Task: estimate the PBEsol result for S substituting for O (site 1 of 4) in MgW2O6 (Pmn21) (1 in 24).
Answer: substitution energy E_sub 3.57 eV

Q: What does r²SCAN give for NiY2Ge (P2_1/m, #11)?
A: The worst-axis ρ0λ is 154 ×10⁻¹⁶ Ω m².